First-principles data

- LaCu4 (I4/mmm): r²SCAN electronic density of states at the Fermi level N(EF) 0.50 per eV per atom
- Ti5V7 (P-3m1, #164): r²SCAN electronic density of states at the Fermi level N(EF) 1.34 per eV per atom
- La4CoRh (C2/m, #12): r²SCAN electronic density of states at the Fermi level N(EF) 0.92 per eV per atom
- Pt3AgAu2 (P-3m1, #164): r²SCAN electronic density of states at the Fermi level N(EF) 0.43 per eV per atom
- Ti6Rh5Ge (Immm, #71): r²SCAN electronic density of states at the Fermi level N(EF) 0.74 per eV per atom
- Ba2Au2SnP (P-6m2, #187): r²SCAN electronic density of states at the Fermi level N(EF) 0.49 per eV per atom
- SrPd2In4 (Pnma, #62): r²SCAN electronic density of states at the Fermi level N(EF) 0.39 per eV per atom
- HfCu2Zn (P6_3/mmc, #194): r²SCAN electronic density of states at the Fermi level N(EF) 0.46 per eV per atom
- WCrMn2Fe2Al2 (P-4m2, #115): r²SCAN electronic density of states at the Fermi level N(EF) 0.83 per eV per atom
- CaScZr2N4 (Imma, #74): r²SCAN electronic density of states at the Fermi level N(EF) 0.16 per eV per atom
- Pd8AuIn2 (C2/m, #12): r²SCAN electronic density of states at the Fermi level N(EF) 0.40 per eV per atom
- Y5CoGa2 (Pbam, #55): r²SCAN electronic density of states at the Fermi level N(EF) 0.50 per eV per atom